{"formula": "RbSb4F13", "sg": "P1", "xc": "r2SCAN+D3", "unit-cell volume (18 atoms) [Å³]": 312.8}
{"formula": "La4Zn2Ga", "sg": "R-3m", "xc": "r2SCAN+SOC", "cell volume V (hexagonal axes, Z = 3) [Å³]": 607.8}
{"formula": "C6H8N2O3", "sg": "#15", "xc": "r2SCAN+rVV10", "unit-cell volume [Å³]": 1313, "number of formula units Z": 8}
{"formula": "Mg2Hg3S4Se", "sg": "I-4m2", "xc": "PET-OMat-S (machine-learned potential)", "unit cell volume [Å³]": 522.6, "number of formula units Z": 2, "volume per atom [Å³]": 26.13}